Mo3Te4(10-11) on NbAs(001) by r2SCAN+rVV10 → shortest film–substrate distance 2.72 Å
trigonal SiO2(01-11) on hexagonal CdS(11-20) by r2SCAN+rVV10 → shortest film–substrate distance 2.06 Å